DFT results

Formula; Symmetry; System; Functional; Remark; Result
RbAgTc2O8; C2/m; -; r2SCAN; -; "average QTAIM charge of Rb 0.92 e; average QTAIM charge of Ag 0.84 e; average QTAIM charge of Tc 2.57 e; average QTAIM charge of O -0.86 e"
BaHfN₂; P4/nmm, No. 129; barium monovacancy (V_Ba); r2SCAN with HSE06 band edges; further charges may be stable; "E(-/2-) - E_VBM 0.40 eV; E_CBM - E(-/2-) 1.88 eV"
Ra₂PmSbO₆; Fm3̄m, No. 225; -; r2SCAN; -; electron effective mass m* 0.35 mₑ
MgAu2F8; P21/c; Li on Mg's site; DD-RSH-CAM; further charges may be stable; "E(0/-) - E_VBM 2.38 eV; E_CBM - E(0/-) 5.36 eV"
CuInSeS; I2₁2₁2₁, No. 24; -; r2SCAN+SOC; The undoped crystal's own electrons and holes change the coefficient by 10 μV/K or more up to 10¹⁸ per cm³ at 300 K, up to 10¹⁹ at 600 K and up to 10²⁰ at 900 K, and the second set's often at heavier doping and lower temperature too. Those values, of which some even have their sign reversed, hang on the gap, and on giving electrons and holes the same relaxation time. r2SCAN usually makes a gap too narrow. HSE06 gives these bands a gap of 0.97 eV; "intrinsic S_aa(300 K) -262 uV/K; intrinsic S_aa(600 K) -130 uV/K; intrinsic S_aa(900 K) -96 uV/K; intrinsic b-axis thermopower at 300 K -263 uV/K; intrinsic b-axis thermopower at 600 K -130 uV/K; intrinsic b-axis thermopower at 900 K -95 uV/K"
Pm2Hf2O7; Fd-3m; -; r2SCAN; -; E_f -3.8 eV atom⁻¹
Pt₂Fe₇; P3̄1m, No. 162; -; PBEsol; doubtful: the cells may be in different spin or electronic states, so their differences needn't come from the stated change; lowest zone-center optical phonon frequency (negative if imaginary) 52.23 cm-1
Rh₃IrZn₂; P4/mmm, No. 123; Mössbauer hyperfine parameters of 193Ir; r2SCAN; -; isomer shift (IS) at the Ir site relative to Ir metal 0.38 mm/s
Na₂TlInSe₄; I4̄, No. 82; -; r2SCAN+rVV10; -; "V_zz(Se) -25.2 ×10²¹ V/m²; asymmetry parameter η of the Se EFG tensor 0.73"
Zn₃Ga; I4/mmm, No. 139; -; PET-OMAD-S (machine-learned potential); -; E_f 0.0 eV atom⁻¹
C₈H₁₃ClN₄O₃; C2, No. 5; -; r2SCAN+rVV10; -; E_f -0.4 eV atom⁻¹
Al₀.₃₇₅Ga₀.₆₂₅As₀.₆₂₅P₀.₃₇₅/gallium arsenide heterojunction on GaAs(001); -; -; HSE06+SOC; -; "conduction band offset ΔE_c (positive if lower in Al₀.₃₇₅Ga₀.₆₂₅As₀.₆₂₅P₀.₃₇₅) -0.240 eV; valence band offset ΔE_v (positive if lower in GaAs) -0.335 eV; theoretical bandgap of Al₀.₃₇₅Ga₀.₆₂₅As₀.₆₂₅P₀.₃₇₅ 1.879 eV; theoretical bandgap of GaAs 1.304 eV"
sulvanite-type Cu3TaS4; P-43m; Cu vacancy, in the growth that favours it most; r2SCAN with HSE06 band edges; -; ΔH_f (E_F = E_VBM + E_g/2) -0.09 eV
FeWN₂; P6₃/mmc, No. 194; -; r2SCAN; -; "density 11.32 g cm⁻³; decomposition energy (negative if stable) -10 meV per atom; atomization energy per atom 5.96 eV atom⁻¹"
Zn₃MoN₄; Pmn2₁, No. 31; hole-type charge carriers; HSE06+SOC; -; "S (600 K, doping 1e+18 cm⁻³) 649 uV/K; S (600 K, doping 1e+19 cm⁻³) 451 uV/K; S (600 K, doping 1e+20 cm⁻³) 263 uV/K; S (600 K, doping 1e+21 cm⁻³) 124 uV/K"
HfReSi2; Pbam; -; r2SCAN; -; N(E_F) with SOC 0.46 per eV per atom
Ag2ScSn3Se6; C2/m; -; r2SCAN; -; ⟨ε_2^inter⟩ (800–2500 nm) 6.3
BaPa₂O₆; P3̄m1, No. 164; -; r2SCAN; -; "density-of-states mass of conduction electrons 23 mₑ; electron effective density of states (Nc) at 300 K 2.8e+21 per cm³; energy distance from the lowest conduction band to the next 0.00 eV; m_h* 2.5 mₑ; density of states effective mass of holes 7.8 mₑ; effective density of states in the valence band at 300 K 5.4e+20 per cm³"
C₁₃H₉BCl₃N; P1̄, No. 2; -; r2SCAN+rVV10; -; "Pugh ratio (K/G) 2.78; longitudinal acoustic velocity 3.41 km s⁻¹; shear wave velocity 1.68 km s⁻¹; mean sound velocity v_m 1.89 km s⁻¹; θ_D 252 K; minimum lattice thermal conductivity 0.76 W/m-K"
Ruddlesden–Popper La₂Ag₂Ti₃O₁₀; -; -; r2SCAN; -; energy separation between the two highest valence bands 0.00 eV
MgIn₃GeP₅; C222₁, No. 20; bands: hse06, direction: fastest, kelvin: 300, field: 100, length: 50; ensemble Monte Carlo (on r2SCAN's valleys corrected by HSE06); -; "mean electron velocity over the first 50 nm of travel (E = 100 kV/cm) 2.13 10⁷ cm/s; electron mobility parallel to the electric field (Monte Carlo) 2300 cm²/Vs"
Y₃Pt₈Ag; R3m, No. 160; -; r2SCAN; -; "V_zz(Ag) -0.66 ×10²¹ V/m²; asymmetry parameter η of the Ag EFG tensor 0.00"
Sr₂Pt₄InSn₃; P4̄m2, No. 115; -; r2SCAN; -; "ħω_p 4.49 eV; Fermi-surface rms average of v_F 6.03 ×10⁵ m/s; product of resistivity and mean free path 15.3 ×10⁻¹⁶ Ω m²; ω_p,min 3.28 eV; maximum plasma frequency 4.98 eV; ρ × λ (best axis) 12.0 ×10⁻¹⁶ Ω m²"
ZnSnP₂O₇; P1̄, No. 2; -; r2SCAN; -; "E_above_hull 39 meV per atom; atomization energy per atom 4.94 eV atom⁻¹; density 3.87 g cm⁻³; formation energy with SOC -2.082 eV atom⁻¹"
BaCuScTe₃; Cmcm, No. 63; -; r2SCAN; -; atomic volume 30 Å³/atom
SrB₂S₄; R3̄, No. 148; -; r2SCAN; -; "average Bader volume per Sr atom 20.7 Å^3; average Bader volume per B atom 4.3 Å^3; average Bader volume per S atom 31.7 Å^3"
rhombohedral LaOF; R-3m; -; r2SCAN; -; "rms displacement of La along c at 298 K 0.068 Å; root mean square atomic displacement (La, ⊥ c, 298 K) 0.067 Å; rms displacement of O along c at 298 K 0.084 Å; root mean square atomic displacement (O, ⊥ c, 298 K) 0.082 Å; rms displacement of F along c at 298 K 0.093 Å; root mean square atomic displacement (F, ⊥ c, 298 K) 0.096 Å"
BaGeSi₃O₉; P6̄c2, No. 188; 300 K; r2SCAN; -; "frequency at 50% cumulative lattice thermal conductivity for 100 nm grains 116 cm-1; frequency at 90% cumulative lattice thermal conductivity for 100 nm grains 330 cm-1"
RuAgZnSn; F4̄3m, No. 216; -; HSEsol; doubtful: differences from other cells or methods may come from unequal k-meshes, smearings or other settings; lowest zone-center optical phonon frequency (negative if imaginary) 111.7 cm-1
La₄Bi₂O₉; P1, No. 1; -; r2SCAN shifted to the HSE06 gap; -; "n(589 nm) at 47° from c 2.03; n(589 nm) at 43° from c 2.07; n(589 nm) at 47° from the a axis 2.12"
LiC₂O₂; C2/m, No. 12; -; r2SCAN; -; E_f -1.1 eV atom⁻¹
amorphous In₂O₃–ZnO–ZrO₂ (65.3 mol% In₂O₃, 18.2 mol% ZnO, 16.5 mol% ZrO₂); -; -; r2SCAN+rVV10; a learned potential made the glass; density 6.57 g cm⁻³